DFT results

Task: estimate the PET-OMat-S (machine-learned potential) result for MoAl2 (I4/mmm).
Answer: cell volume V (Z = 2) 92.46 Å³ and volume per atom 15.41 Å³

Task: estimate the DFT (r2SCAN) result for orthorhombic intermetallic TaW3Mo4 (Immm, No. 71).
Answer: cell volume V 256.1 Å³ and number of atoms in the cell 16

Task: estimate the PBEsol+D3 result for CdTe (P42/mnm).
Answer: cell volume V (8 atoms) 276.8 Å³ and volume per atom 34.60 Å³

Q: What does DFT (PBEsol) give for trigonal B3AlNAs3 (P3m1, No. 156)?
A: The cell volume V is 107.2 Å³ and the number of atoms in the cell is 8.